Calculated properties

When LaIr₂Ga₂ (I4/mmm, tetragonal) is calculated with AM05+U, the cell volume (Z = 2) is 183.0 Å³.